First-principles data

Rh4La2Si4ON [No. 123] was studied in vdW-DF-cx (remark: doubtful: it includes the strain energy of another functional's geometry), where its heat of formation equals -1.33 eV atom⁻¹.
La3MgO [Pm-3m] was studied in r2SCAN+rVV10, where its V/N equals 26.5 Å^3/atom.
SrCuVTe3 [P21/m] was studied in r2SCAN+rVV10, where its first-neighbor distance r(Cu–Te) equals 2.61 Å, its first-neighbor distance r(V–Te) equals 2.75 Å and its first-neighbor distance r(Sr–Te) equals 3.28 Å.
Within r²SCAN, AlWHf2 [No. 123] is found to have a heat of formation of -0.23 eV atom⁻¹.
AuSbTe [No. 15] was studied in r2SCAN+rVV10, where its single-crystal elastic constant C44 equals 19.3 GPa, its single-crystal elastic constant C55 equals 22.6 GPa, its single-crystal elastic constant C66 equals 33.4 GPa, its single-crystal elastic constant C15 equals -1.3 GPa, its single-crystal elastic constant C25 equals -0.5 GPa and its single-crystal elastic constant C35 equals 4.2 GPa.
Within r²SCAN, LN-type SnZnO3 is found to have a minimum optical phonon frequency ω_min at the Γ point (imaginary modes negative) of 109.9 cm⁻¹, a lattice thermal conductivity at 300 K, averaged over x, y and z of 8.271 W/m·K, an in-plane (⊥ c) lattice thermal conductivity at 300 K of 7.936 W/m·K, a lattice thermal conductivity κL along c at 300 K of 8.942 W/m·K and an average κL at 300 K (isotopically pure) of 8.382 W/m·K.
Rb8OBr3Cl3 [No. 166] was studied in r2SCAN+rVV10, where its electron DOS mass mde equals 0.52 m₀, its effective density of states in the conduction band at 300 K equals 9.3e+18 per cm³, its E_CB2 − E_CB1 equals 1.51 eV, its density of states effective mass of holes equals 40 m₀, its NV (300 K) equals 6.3e+21 per cm³ and its energy separation between the two highest valence bands equals 0.00 eV.
A substitutionally disordered alloy of ScxMg1−xNi2Sn (x = 0.25) [No. 225] was studied in r²SCAN, where its ⟨dNN(Sc–Ni)⟩ equals 2.66 Å and its ⟨dNN(Mg–Ni)⟩ equals 2.66 Å.
Within r²SCAN, ScMnO3 [No. 8] is found to have a net magnetic moment μ of 0.00 μB/atom.
NpTl3Se4 [No. 15] was studied in r2SCAN+rVV10, where its net magnetic moment μ equals 0.38 μB/atom.
Within PBEsol+D3(BJ), SrCaAg2O4 [C2/m] (remark: doubtful: it includes the strain energy of another functional's geometry) is found to have a total energy with respect to the P-1-ordered phase of 18.88 meV/atom.
Within GGA-PBEsol, Zn4HgTe5 [No. 119] (at 2 gigapascals) (remark: without LO-TO splitting) is found to have a maximum zone-center phonon frequency (no LO-TO splitting) of 203 cm⁻¹.
FeEu3O6 [No. 36] was studied in r2SCAN+U, where its distance to the convex hull equals 2 meV/atom and its crystallographic density Dx equals 7.14 g/cc.
Pd8La2Sb [No. 38] was studied in r²SCAN, where its per-atom electron population of the occupied La(5d) states equals 1.8, its occupied La 5d band center relative to the Fermi level equals -2.72 eV, its per-atom electron population of the occupied La(4f) states equals 0.2, its occupied La 4f band center relative to the Fermi level equals -2.11 eV, its per-atom electron population of the occupied Pd(4d) states equals 9.3 and its occupied Pd 4d band center relative to the Fermi level equals -2.84 eV.
Within r2SCAN+D3(BJ), SnNbZrS6 [No. 156] is found to have a near-Fermi-level density of states (DOS, window half-width ≈ 0.4 eV) of 0.258 states/eV per atom.
BaB2Br8 [No. 15] was studied in r2SCAN+rVV10, where its mean Bader atomic volume of barium equals 27.9 Å3, its mean Bader atomic volume of boron equals 4.5 Å3 and its mean Bader atomic volume of bromine equals 37.0 Å3.